DFT results

When Cu5S4Te (I-4) is calculated with GGA-PBEsol, the volume of the unit cell is 362.4 Å³ and the number of atoms in the cell is 20.
We ran r2SCAN meta-GGA on Sm₂MgPdO₆ (P2₁/c, no. 14) and found that its volume of the unit cell (20 atoms) is 236.0 Å³.
We ran GGA-PBEsol on Ir21AlCd2 (Immm) and found that its volume of the unit cell (48 atoms) is 688.9 Å³.
When MgCd₂HgSe₄ (P3m1, no. 156) is calculated with r2SCAN meta-GGA, the volume of the unit cell is 227.5 Å³ and the number of formula units Z is 1.